Computed values

With r2SCAN+rVV10, we obtain for amorphous SiO2–Al2O3–B2O3–ZnO (62.4 mol% SiO2, 14 mol% Al2O3, 13.4 mol% B2O3, 10.2 mol% ZnO) (remark: a learned potential made the glass) a compressional wave velocity of 5.50 km/s and a S-wave velocity of 3.15 km/s.
Calculations on RbAu2PSe4 [I222] (+1.5% biaxial strain in the (001) plane) with MVS yield a computed band-gap energy of 1.7 eV.
With r2SCAN, we obtain for HfZn2O4 [C2/m] an rms vibrational amplitude of Zn in the a direction at 298 K of 0.087 Å, a square root of the b-axis mean-square displacement of Zn at 298 K of 0.080 Å, a root-mean-square displacement of zinc along the c axis at 298 K of 0.083 Å, an rms vibrational amplitude of Hf in the a direction at 298 K of 0.075 Å, a square root of the b-axis mean-square displacement of Hf at 298 K of 0.059 Å and a root-mean-square displacement of hafnium along the c axis at 298 K of 0.070 Å.
Calculations on Ti4Cu3YO12 [Im-3] with r2SCAN yield a calculated density of 5.43 g cm⁻³, an E_compound − E_competing phases of 32 meV per atom, an atomisation energy per atom of 6.09 eV atom⁻¹ and a density of states at the Fermi energy of 0.27 per eV per atom.
With r2SCAN+rVV10, we obtain for monolayer GeSe on RhTe2 a work of adhesion W_adh for rigid separation of 0.405 J m⁻², a monolayer–substrate separation of 3.24 Å, a contact work function of 5.17 eV and an E_vac(with sheet) − E_vac(without sheet) of -0.268 eV.
Calculations on Al4Au4Y3 [Immm] with r2SCAN yield an elastic tensor component C11 of 180 GPa, an elastic tensor component C12 of 95.7 GPa, an elastic tensor component C13 of 66.4 GPa, an elastic tensor component C22 of 146 GPa, an elastic tensor component C23 of 64.3 GPa and an elastic tensor component C33 of 187 GPa.
Calculations on the 119Sn Mössbauer resonance in SnRbCsTe2Se [C2/m] with r2SCAN+rVV10 yield an isomer shift (IS) at the Sn site relative to CaSnO3 or SnO2 of 1.67 mm/s, a quadrupolar splitting for Sn of 1.02 mm/s, a tin electric field gradient (Vzz) of -11.1 ×10²¹ V/m² and a Sn quadrupolar asymmetry parameter ηQ of 0.83.
With r2SCAN, we obtain for Sn2Zn2CaSr [P-3m1] a real part ε1 of the complex permittivity for 633 nm light of 8.9 and a dielectric loss factor ε″ at 633 nm wavelength of 33.
Calculations on Rb3KVCl6 [R-3c] with r2SCAN+U+rVV10 yield a chlorine electric field gradient (Vzz) of 5.54 ×10²¹ V/m², a Cl quadrupolar asymmetry parameter ηQ of 0.16, a Cl quadrupolar coupling constant CQ (absolute value) of 11.0 MHz and a highest nuclear quadrupole resonance frequency of chlorine of 5.50 MHz.
Calculations on a native vanadium interstitial in tetragonal scheelite BVO (at the chemical potential limit most favorable to the defect) with r2SCAN with HSE06 band edges yield a formation energy E_f of the defect with charge +5 for a Fermi level at the top of the valence band of -7.88 eV, a formation energy E_f of the defect with charge +4 for a Fermi level at the top of the valence band of -6.36 eV, a formation energy E_f of the defect with charge +3 for a Fermi level at the top of the valence band of -4.65 eV, a formation energy E_f of the defect with charge +2 for a Fermi level at the top of the valence band of -2.68 eV and a formation energy E_f of the defect with charge 0 for a Fermi level at the top of the valence band of 2.39 eV.
Calculations on Pb2ZnTeO6 [C2/m] with r2SCAN shifted to the HSE06 gap yield a RI at 589 nm (along b) of 2.31, a n(589 nm) at 59° from the a axis of 2.31 and a refractive index at 589 nm at 23° to the c axis of 2.33.
Calculations on the aluminium vanadate(1 0 0) surface [I-4] (outermost layer half a layer of O, subsurface O) with r2SCAN yield a filled surface-state level above Ev of 0.48 eV and a half the trace of the surface stress tensor (tensile positive) of -0.1 N/m.
With r2SCAN, we obtain for corundum-type rhodium(III) oxide a cell volume per atom of 11 Å³/atom.
Calculations on WNbBa2N5 [Cmc21] (at T = 600 K) with r2SCAN yield a median group speed of heat-carrying modes in the direction of poorest heat conduction of 1.9 km/s and a median relaxation time τ of the heat carriers in the most thermally resistive direction of 9.4 ps.
Calculations on Hg3Te2Br2 [I213] with r2SCAN and r2SCAN+rVV10 yield a static relative permittivity of 18.
With r2SCAN, we obtain for GaZr [I41/amd] an ε2 at 3 eV excluding the intraband (Drude) term of 11 and an ε2 at 5 eV excluding the intraband (Drude) term of 10.